KNiIrBr6 (P312, No. 149) was studied in r2SCAN+U+rVV10, where its E_VBM − E_VBM(opposite spin) equals 0.01 eV and its spin splitting between the conduction band edges equals 0.20 eV.
Within r2SCAN+rVV10, CsEuBrCl2 (P4/mbm, No. 127) is found to have an E_VBM − E_VBM(opposite spin) of 4.36 eV and a spin splitting between the conduction band edges of 0.19 eV.
MgZnMnSiO6 (Cmce, No. 64) was studied in r2SCAN+U, where its E_VBM − E_VBM(opposite spin) equals 0.09 eV and its spin splitting between the conduction band edges equals 1.56 eV.
Cr2Pu5S12 (C2/m, No. 12) was studied in r²SCAN, where its E_VBM − E_VBM(opposite spin) equals 0.86 eV and its spin splitting between the conduction band edges equals 1.31 eV.
Ba4RuIr2O10 (Cmc21) was studied in r²SCAN, where its E_VBM − E_VBM(opposite spin) equals 0.07 eV and its spin splitting between the conduction band edges equals 0.22 eV.
Ba2CuMgV2F14 (C2/c, No. 15) was studied in r2SCAN+U, where its E_VBM − E_VBM(opposite spin) equals 1.64 eV and its spin splitting between the conduction band edges equals 2.05 eV.
Within r2SCAN+U, Rb2WF6 (P-3m1, No. 164) is found to have an E_VBM − E_VBM(opposite spin) of 3.78 eV and a spin splitting between the conduction band edges of 0.88 eV.
Within r2SCAN+rVV10, C7H7Cl2CuNO (P-1) is found to have an E_VBM − E_VBM(opposite spin) of 0.02 eV and a spin splitting between the conduction band edges of 0.36 eV.
Li2PuTiF8 (I-4, No. 82) was studied in r2SCAN+U, where its E_VBM − E_VBM(opposite spin) equals 4.34 eV and its spin splitting between the conduction band edges equals 0.78 eV.
Within r2SCAN+rVV10, Cs2Gd7SiCl18 (R-3, No. 148) is found to have an E_VBM − E_VBM(opposite spin) of 1.87 eV and a spin splitting between the conduction band edges of 0.05 eV.
Within r2SCAN+U, Bi2Cu5B4O14 (P-1, No. 2) is found to have an E_VBM − E_VBM(opposite spin) of 0.02 eV and a spin splitting between the conduction band edges of 0.10 eV.
MgUI6 (C2/c, No. 15) was studied in r2SCAN+rVV10, where its E_VBM − E_VBM(opposite spin) equals 0.63 eV and its spin splitting between the conduction band edges equals 0.97 eV.
Within r2SCAN+U, CrAsO4 (chromium arsenate) (Pnma, No. 62) is found to have an E_VBM − E_VBM(opposite spin) of 1.03 eV and a spin splitting between the conduction band edges of 0.62 eV.
V4O5F7 (P1, No. 1) was studied in r2SCAN+U, where its E_VBM − E_VBM(opposite spin) equals 0.11 eV and its spin splitting between the conduction band edges equals 0.32 eV.
Within r2SCAN+U, Ce4MoO10 (R-3m) is found to have an E_VBM − E_VBM(opposite spin) of 1.04 eV and a spin splitting between the conduction band edges of 0.01 eV.
Cs2Sc2PaTe6 (C2/m, No. 12) was studied in r2SCAN+rVV10, where its E_VBM − E_VBM(opposite spin) equals 0.77 eV and its spin splitting between the conduction band edges equals 0.08 eV.